First-principles data

With PET-OMAD-S+D3(BJ) (machine-learned potential), we obtain for Al2PAs (P-4m2, No. 115) a unit cell volume of 84.24 Å³, a number of formula units Z of 1 and a volume per atom of 21.06 Å³.